Formula & Space group & Theory & r2SCAN-calculated average linear thermal expansivity at T = 300 K [ppm/K] & Mean linear CTE (300–1000 K, r2SCAN) [ppm/K] & r2SCAN-calculated mean Grüneisen constant at 300 K & Thermal pressure coefficient αK_T at 300 K calculated with r²SCAN [MPa/K] \\
\hline
Ta4Os2C & Fd-3m & r²SCAN, quasi-harmonic to first order & 5.8 & 6.1 & 1.99 & 4.99 \\